| Crystal | Symmetry | System | Functional | Remark | Result |
|---|---|---|---|---|---|
| NaErO2 | C2/c | at 600 K | DFT (r2SCAN) | - | lattice thermal conductivity 2.7 W/(m K); isotopically pure lattice thermal conductivity 2.7 W/(m K); lattice thermal conductivity in 100 nm grains 2.1 W/(m K); lattice thermal diffusivity 0.89 mm²/s; isochoric heat capacity 3.01 MJ/(m³ K); heat capacity weighted anharmonic linewidth percent of frequency 5.1 |
| monoclinic indium(II) selenide | C2/m | at a temperature of 600 K | r2SCAN+rVV10 | - | lattice thermal conductivity (a) 3.6 W/(m K); lattice thermal conductivity (b) 2.6 W/(m K); lattice thermal conductivity (c) 1.2 W/(m K) |
| scandium digermanide | Cmcm | at a temperature of 600 K | DFT (r2SCAN) | metallic, and in good metals electrons carry most of the heat; by r2SCAN, their part is 38 W/(m K) at 300 K; the lattice part leaves out scattering by electrons, so may be too high | lattice thermal conductivity 3.3 W/(m K); isotopically pure lattice thermal conductivity 3.4 W/(m K); lattice thermal conductivity in 100 nm grains 2.5 W/(m K); lattice thermal diffusivity 1.5 mm²/s; isochoric heat capacity 2.22 MJ/(m³ K); heat capacity weighted anharmonic linewidth percent of frequency 4.0 |
| Sr$_{3}$Ge$_{2}$O$_{7}$ | I4/mmm | at a temperature of 300 K | DFT (r2SCAN) | - | lattice thermal conductivity 7.8 W/(m K); isotopically pure lattice thermal conductivity 7.8 W/(m K); lattice thermal conductivity in 100 nm grains 5.3 W/(m K); lattice thermal diffusivity 2.8 mm²/s; isochoric heat capacity 2.74 MJ/(m³ K); heat capacity weighted anharmonic linewidth percent of frequency 2.5 |
| BaGe4O9 | P321 | at 300 K | DFT (r2SCAN) | - | lattice thermal conductivity (a) 2.0 W/(m K); lattice thermal conductivity (b) 2.0 W/(m K); lattice thermal conductivity (c) 6.1 W/(m K) |
| SnAlAgTe$_{4}$ | I$\bar{4}$ | at a temperature of 600 K | r2SCAN+rVV10 | - | lattice thermal conductivity (a) 0.97 W/(m K); lattice thermal conductivity (b) 0.97 W/(m K); lattice thermal conductivity (c) 1.1 W/(m K) |
| Y$_{3}$O$_{4}$Cl | Cmcm | at a temperature of 300 K | DFT (r2SCAN) | - | lattice thermal conductivity 4.4 W/(m K); isotopically pure lattice thermal conductivity 4.5 W/(m K); lattice thermal conductivity in 100 nm grains 3.6 W/(m K); lattice thermal diffusivity 2.2 mm²/s; isochoric heat capacity 2.01 MJ/(m³ K); heat capacity weighted anharmonic linewidth percent of frequency 2.7 |
| PaKAs$_{2}$ | R$\bar{3}$m | at a temperature of 600 K | r2SCAN+rVV10 | - | lattice thermal conductivity (a) 3.8 W/(m K); lattice thermal conductivity (b) 3.8 W/(m K); lattice thermal conductivity (c) 0.91 W/(m K) |
| PtAsS$_{4}$ | C2/m | at a temperature of 600 K | r2SCAN+rVV10 | metallic, and in good metals electrons carry most of the heat; the lattice part leaves out scattering by electrons, so may be too high | lattice thermal conductivity 3.5 W/(m K); isotopically pure lattice thermal conductivity 3.5 W/(m K); lattice thermal conductivity in 100 nm grains 2.9 W/(m K); lattice thermal diffusivity 1.7 mm²/s; isochoric heat capacity 2.03 MJ/(m³ K); heat capacity weighted anharmonic linewidth percent of frequency 5.0 |
| praseodymium tribromide | P6$_{3}$/m | at a temperature of 300 K | r2SCAN+rVV10 | - | lattice thermal conductivity 1.9 W/(m K); isotopically pure lattice thermal conductivity 1.9 W/(m K); lattice thermal conductivity in 100 nm grains 1.5 W/(m K); lattice thermal diffusivity 1.4 mm²/s; isochoric heat capacity 1.33 MJ/(m³ K); heat capacity weighted anharmonic linewidth percent of frequency 2.1 |
| strontium monoaluminate | P6$_{3}$ | at a temperature of 600 K | DFT (r2SCAN) | - | lattice thermal conductivity (a) 1.3 W/(m K); lattice thermal conductivity (b) 1.3 W/(m K); lattice thermal conductivity (c) 1.7 W/(m K) |
| RhSbSe$_{4}$ | C2/m | at a temperature of 600 K | r2SCAN+rVV10 | - | lattice thermal conductivity 7.5 W/(m K); isotopically pure lattice thermal conductivity 7.6 W/(m K); lattice thermal conductivity in 100 nm grains 4.9 W/(m K); lattice thermal diffusivity 4.3 mm²/s; isochoric heat capacity 1.73 MJ/(m³ K); heat capacity weighted anharmonic linewidth percent of frequency 1.2 |
| GdLi$_{3}$Sb$_{2}$ | P$\bar{3}$m1 | at a temperature of 300 K | DFT (r2SCAN) | - | lattice thermal conductivity 4.9 W/(m K); isotopically pure lattice thermal conductivity 5.0 W/(m K); lattice thermal conductivity in 100 nm grains 3.2 W/(m K); lattice thermal diffusivity 2.8 mm²/s; isochoric heat capacity 1.74 MJ/(m³ K); heat capacity weighted anharmonic linewidth percent of frequency 2.3 |
| Sn$_{2}$RuNiNb$_{2}$ | I$\bar{4}$2d | at a temperature of 300 K | DFT (r2SCAN) | - | lattice thermal conductivity (a) 13 W/(m K); lattice thermal conductivity (b) 13 W/(m K); lattice thermal conductivity (c) 12 W/(m K) |
| Sb$_{3}$O$_{4}$Cl | P2/c | at a temperature of 300 K | DFT (r2SCAN) | - | lattice thermal conductivity 1.2 W/(m K); isotopically pure lattice thermal conductivity 1.2 W/(m K); lattice thermal conductivity in 100 nm grains 1.1 W/(m K); lattice thermal diffusivity 0.66 mm²/s; isochoric heat capacity 1.89 MJ/(m³ K); heat capacity weighted anharmonic linewidth percent of frequency 5.6 |
| Zn$_{2}$MgS$_{3}$ | Imm2 | at a temperature of 600 K | DFT (r2SCAN) | - | lattice thermal conductivity 7.6 W/(m K); isotopically pure lattice thermal conductivity 7.7 W/(m K); lattice thermal conductivity in 100 nm grains 4.0 W/(m K); lattice thermal diffusivity 3.9 mm²/s; isochoric heat capacity 1.95 MJ/(m³ K); heat capacity weighted anharmonic linewidth percent of frequency 3.3 |